Crystal	Space group	Case	Theory	Remark	Result
AlCu4Si	#12	-	r2SCAN	-	shear modulus 50 GPa; Young's modulus 134 GPa
indium(I) tetrafluoroborate (InBF4)	#62	-	r2SCAN	-	mean electron mass 0.78 m_e
CsGdS2	P63/mmc	at 300 K	r2SCAN+rVV10	-	lattice thermal conductivity (a) 4.5 W/(m K); lattice thermal conductivity (b) 4.5 W/(m K); lattice thermal conductivity (c) 2.5 W/(m K)
BaNb2O11V2	#166	holes	HSE06 with spin–orbit coupling	-	Seebeck coefficient at 900 K (doping 1e+18 per cm³) 794 μV/K; Seebeck coefficient at 900 K (doping 1e+19 per cm³) 596 μV/K; Seebeck coefficient at 900 K (doping 1e+20 per cm³) 399 μV/K; Seebeck coefficient at 900 K (doping 1e+21 per cm³) 215 μV/K
F6PtRh	#2	-	r2SCAN	-	highest phonon frequency 583 cm-1; mean phonon frequency 301 cm-1; Debye temperature of the mean phonon frequency 578 K; widest phonon gap 7 cm-1; zero point energy 56.1 meV/atom; isochoric specific heat at 298 K 0.396 J/(g K)
Al2As5Ga2In	#160	-	PET-OMat-S (machine-learned potential)	-	volume 24.8 Å³/atom
Ge3S2Se	#11	point defect S(i)	HSE06	further charges may be stable	transition level above valence band (0/-2) 0.80 eV; transition level below conduction band (0/-2) 0.10 eV
VMo2NbO8	P2/m	-0.5% biaxial strain in the (100) plane	r2SCAN	-	density of states within about 0.4 eV of the Fermi level 0.557 states/eV per atom; energy relative to the unstrained cell 0.566 meV/atom; mean in-plane stress, positive in tension -1.440 GPa
junction between In0.125Al0.375Ga0.5P and In0.0625Ga0.9375P on a (001) AlAs0.3125P0.6875 substrate	-	-	HSE06 with spin–orbit coupling	-	electron barrier from the first layer into the second 0.101 eV; hole barrier from the first layer into the second -0.215 eV; calculated first layer's gap 2.148 eV; calculated second layer's gap 2.035 eV
Ga2HgI8Rb	#147	-	HSE06	-	sizes of the largest moments within atomic spheres (Hg) 0.36 μB
NbP(101)/Pb2O3(10-1) interface	-	-	r2SCAN+rVV10	-	shortest distance across 1.58 Å; interface dipole -0.221 eV
sodium phosphide (Na3P)	#225	-	r2SCANh	-	calculated band gap 1.73 eV
MgZrCo4	F-43m	-	EAM (force field)	-	lowest optical phonon at the zone centre (negative if imaginary) 102.2 cm⁻¹
Ag6LaY5	#65	-	r2SCAN	-	reflectance (450 nm) 37 %; reflectance (550 nm) 40 %; reflectance (633 nm) 53 %; reflectance (650 nm) 54 %
CaLu2O4	#227	temperature: 300, mass of: Ca, mass: 112.0	Boltzmann equation in PET-MAD, on a structure that the potential relaxed and DFT didn't, with Ca's mass set to 112	-	share of the lattice thermal conductivity that is tunnelling between modes at 300 K by the Boltzmann equation in a learned potential, with one element's mass changed 4.19 %; share of the heat-carrying phonons' scattering that is by four-phonon collisions at 300 K by the Boltzmann equation in a learned potential, with one element's mass changed 3.4 %; free path beyond which half of the heat is carried at 300 K by the Boltzmann equation in a learned potential, with one element's mass changed 110.2 nm; lattice thermal conductivity along a at 300 K by the Boltzmann equation in a learned potential, with one element's mass changed 12.31 W/(m K); lattice thermal conductivity along b at 300 K by the Boltzmann equation in a learned potential, with one element's mass changed 12.31 W/(m K); lattice thermal conductivity along c at 300 K by the Boltzmann equation in a learned potential, with one element's mass changed 12.31 W/(m K)
LaRhPoO6	P312	-	PBEsol	doubtful	mean electronic relative permittivity 12.57; long-wavelength refractive index (mean over directions) 3.545